## Mg2AlSbN4 (Pmn21)
r²SCAN results
unit cell volume: 200.4 Å³
number of atoms in the cell: 16

## orthorhombic PtTiSi (Pnma)
PET-OMAD-S (machine-learned potential) results
cell volume V (12 atoms): 174.4 Å³

## monoclinic scandium aluminate (ScAlO3) (Cm)
GGA-PBEsol results
conventional cell volume: 207.9 Å³
number of formula units Z: 4
volume per atom: 10.40 Å³

## trigonal ZnCa2BaSi2O8 (P-3m1)
SevenNet-0 (machine-learned potential) results
volume of the conventional unit cell: 181.5 Å³
number of formula units Z: 1
volume per atom: 12.97 Å³

## tetragonal AuPtNb2 (P4/mmm)
HSEsol+SOC results
conventional cell volume (4 atoms): 64.58 Å³
volume per atom: 16.14 Å³

## Bi7Sb (R3m)
GGA-PBEsol results
unit-cell volume (hexagonal axes, Z = 3): 819.1 Å³

## cubic CeNaRb2F6 (Fm-3m)
r2SCAN+U results
cell volume V (Z = 4): 740.4 Å³

## trigonal ZrMg2N2 (P-3m1)
r2SCAN+SOC results
unit cell volume: 68.42 Å³
number of formula units Z: 1